Computed values

## TeSeO<sub>4</sub> (#20)
r2SCAN results
one-third of the trace of the high-frequency dielectric tensor: 4.931
orientationally averaged refractive index in the long-wavelength limit: 2.221

## interface between MoIr<sub>3</sub> and Ga<sub>2</sub>AsP(001)
r2SCAN results
interfacial energy per unit area (γ<sub>int</sub>): 1.47 J m-2